First-principles data

Formula  Space group  Functional  Result
Ce2NAs  P3m1  DFT-PBEsol  unit cell volume (4 atoms) 100.0 Å³; volume per atom 25.00 Å³
ZnLaAg2  R-3m  DFT-HSE06  unit cell volume (hexagonal axes) 276.6 Å³; number of atoms in the cell 12
InGaSb2  P3m1  SevenNet-l3i5 (machine-learned potential)  cell volume V 266.8 Å³; number of formula units Z 2; volume per atom 33.35 Å³
CrSi2 (chromium silicide)  No. 70  DFT-HSE06  unit cell volume 273.1 Å³; number of formula units Z 8